First-principles data

CrNi<sub>2</sub>PtN (P4/mmm, #123) by HSE06 hybrid DFT (remark: doubtful) -> volume of the conventional unit cell (5 atoms) 58.12 Å³, volume per atom 11.62 Å³
Ag2HgSnTe4 (I-4) by r2SCAN+rVV10 -> unit cell volume 533.4 Å³, number of atoms in the cell 16
Ga<sub>7</sub>Al<sub>8</sub>BAs<sub>8</sub>P<sub>8</sub> (P1, #1) by r2SCANh -> unit cell volume 666.6 Å³, number of atoms in the cell 32
TaGeSi (Cmmm, #65) by MS0 -> cell volume V (12 atoms) 182.0 Å³
Sn<sub>2</sub>TiSe<sub>3</sub>Te<sub>3</sub> (P3m1, #156) by optB88-vdW -> volume of the unit cell (9 atoms) 255.3 Å³
Pb<sub>8</sub>RhTi<sub>15</sub>O<sub>39</sub>F (Cm, #8) by r2SCANh -> unit cell volume (128 atoms) 1678 Å³
CO<sub>2</sub> (P4<sub>2</sub>/mnm, #136) by PET-OMat-S (machine-learned potential) -> unit cell volume (Z = 2) 64.84 Å³
Ba<sub>2</sub>ReO<sub>4</sub> (I4/mmm, #139) by HSE06 hybrid DFT -> cell volume V (Z = 2) 216.7 Å³
Cs2PdI4 (P4/mmm) by r2SCAN+rVV10 -> cell volume V (7 atoms) 342.7 Å³
CaAlGaSe<sub>4</sub> (Ama2, #40) by DFT (PBEsol) -> unit cell volume 683.3 Å³, number of formula units Z 4
Ti<sub>3</sub>Pd<sub>2</sub> (P4/mmm, #123) by r2SCAN meta-GGA -> cell volume V (10 atoms) 158.0 Å³
NiAgCu (P3m1) by PET-OMat-S (machine-learned potential) -> volume of the conventional unit cell 40.41 Å³, number of atoms in the cell 3